Computed values

crystal & symmetry & system & theory & result \\
\hline
Ti$_6$TaRu$_5$ & #71 & - & r²SCAN & calculated E$_g$^SOC 0.00 eV \\
CoNi$_4$Ir$_2$ & #12 & - & r²SCAN & calculated E$_g$^SOC 0.00 eV \\
Y$_5$Bi$_4$Te & #87 & - & r2SCAN+rVV10 & calculated E$_g$^SOC 0.00 eV \\
Pd$_3$Ag$_3$Au$_2$ & #71 & - & r²SCAN & calculated E$_g$^SOC 0.00 eV \\
Ba6Au5Sb & Immm & - & r²SCAN & calculated E$_g$^SOC 0.00 eV \\
CsKCd2BiSb & P3m1 & - & HSE06 & calculated E$_g$^SOC 0.34 eV \\
BiAlS2 & P2/c & - & HSE06 & calculated E$_g$^SOC 0.00 eV \\
ScMgAu$_4$ & #12 & - & r²SCAN & calculated E$_g$^SOC 0.00 eV \\
V$_5$W$_4$Zn & #123 & - & r²SCAN & calculated E$_g$^SOC 0.00 eV \\
Cs$_{12}$Ag$_5$BiAuTa$_5$Te$_{22}$Se$_2$ & #5 & - & HSE06 & calculated E$_g$^SOC 0.95 eV \\
In0.1Sc0.9TaO4 & P2/c & random alloy & HSE06 & calculated E$_g$^SOC 5.77 eV; calculated bowing parameter b of the energy gap 0.52 eV \\
Li4Sc3AlSe8 & R-3m & - & HSE06 & calculated E$_g$^SOC 1.46 eV \\
Sr$_8$CaHg$_7$S$_{16}$ & #2 & - & HSEsol & calculated E$_g$^SOC 2.80 eV; mass density 5.34 g/cc; energy relative to competing phases 74 meV atom⁻¹ \\
WNi$_{12}$Al$_3$ & #123 & - & r²SCAN & calculated E$_g$^SOC 0.00 eV \\
Te$_3$Se & #12 & - & r2SCAN+rVV10 & calculated E$_g$^SOC 0.00 eV \\
La$_3$Pt$_2$Ga$_4$ & #12 & - & r²SCAN & calculated E$_g$^SOC 0.00 eV \\
TiNi$_2$Pt$_9$ & #123 & - & r²SCAN & calculated E$_g$^SOC 0.00 eV \\
Sn$_3$SbTe$_4$ & #139 & - & r2SCAN+rVV10 & calculated E$_g$^SOC 0.00 eV \\
Sb$_{24}$BAs$_7$S$_{48}$ & #8 & - & HSE06 & calculated E$_g$^SOC 1.58 eV \\
Ta0.75Nb1.25O5 & C2/c & random alloy & HSE06 & calculated E$_g$^SOC 4.24 eV; calculated E$_g$ (direct) 4.45 eV; calculated bowing parameter b of the energy gap 0.51 eV \\
YbPdSn$_2$ & #63 & - & r²SCAN & calculated E$_g$^SOC 0.00 eV \\
Rb$_4$Mn$_3$SnCl$_{12}$ & #229 & - & HSE06 & calculated E$_g$^SOC 3.56 eV \\
Ni$_3$Sb$_2$Se$_2$ & #12 & - & r²SCAN & calculated E$_g$^SOC 0.00 eV \\
AcMg$_4$In$_2$ & #166 & - & r²SCAN & calculated E$_g$^SOC 0.00 eV \\
Sr$_2$PtScO$_6$ & #225 & - & r²SCAN & calculated E$_g$^SOC 0.00 eV \\
AuV$_2$Te$_6$ & #12 & - & r2SCAN+rVV10 & calculated E$_g$^SOC 0.00 eV \\
Bi$_2$ZrF$_{11}$ & #72 & - & HSE06 & calculated E$_g$^SOC 0.00 eV \\
C0.931Si0.069 & Fd-3m & random alloy & HSE06 & calculated E$_g$^SOC 4.08 eV \\
CsH$_2$TeCl$_8$ & #2 & - & r2SCAN+rVV10 & calculated E$_g$^SOC 0.00 eV \\
BaIr$_2$GaAs & #107 & - & HSE06 & calculated E$_g$^SOC 0.00 eV \\
Cs2NaSnSb2 & Ibam & - & HSE06 & calculated E$_g$^SOC 0.00 eV \\
Ba$_8$Pt$_3$S & #166 & - & r2SCAN+rVV10 & calculated E$_g$^SOC 0.00 eV \\